First-principles data

r2SCAN+D4 gives PCl5 (Pbcm) a conventional cell volume of 643.9 Å³, a number of formula units Z of 4 and a volume per atom of 26.83 Å³.